We ran r2SCAN+rVV10 on La2CuGaSe5 (Cmc21) and found that its formation energy per atom is -1.51 eV atom⁻¹.
When Ga3Mn4V (P4/mmm) is calculated with r²SCAN, the volume is 14.2 Å3/atom.
When Sr6Mn5O15 (R32) is calculated with r2SCAN+U, the electron DOS effective mass is 5.6 mₑ, the effective DOS N_c (T = 300 K) is 3.3e+20 per cm³, the CB1–CB2 separation within the CBM spin channel is 0.00 eV, the hole density-of-states effective mass is 26 mₑ, the effective density of states in the valence band at 300 K is 3.4e+21 per cm³ and the energy offset ΔE to the next same-spin valence band is 0.00 eV.
When RuAlInO6 (P-31c) is calculated with r²SCAN, the ρ × λ (worst axis) is 51.9 ×10⁻¹⁶ Ω m² and the transport spin polarisation is 100 %.
When ZrRh3 on SiGe(001) is calculated with r2SCAN with HSE06 band edges (remark: this method failed its lab check), the φ_Bn is 0.62 eV and the φ_Bp is 0.42 eV.
When a neutral V_As center in ThAsS (P4/nmm) (calculated in a cell of 24 atoms) is calculated with r²SCAN, the average outward relaxation of the first-neighbor shell around the defect is -0.032 Å and the largest atomic shift in the host crystal is 0.063 Å.
When Hf2IrPdSi2 (P21/c) (2 + 2 superlattice) is calculated with LDA, the calculated band gap is 0.00 eV.
We ran r²SCAN on CuP4O11 (copper(II) ultraphosphate) (P-1) and found that its second-order elastic constant C44 is 30.8 GPa, its second-order elastic constant C55 is 27.9 GPa, its second-order elastic constant C66 is 18.9 GPa, its second-order elastic constant C14 is -1.4 GPa, its second-order elastic constant C15 is -2.6 GPa and its second-order elastic constant C16 is -1.5 GPa.